Computed values

When 2H-MoTe2 [P63/mmc] is calculated with r²SCAN+rVV10 and r²SCAN, the position of the strongest infrared absorption band is 238 cm⁻¹, the intensity of the strongest IR band is 273 km/mol, the total IR intensity is 300 km/mol and the wavenumber of the highest-lying longitudinal polar phonon is 292 cm⁻¹.